YSc2Zr2N5 [R-3m], spin-orbit: if heavy by isotropic Eliashberg theory in r2SCAN -> Tc from the isotropic Eliashberg equations using r2SCAN with any SOC correction applied 2.4 K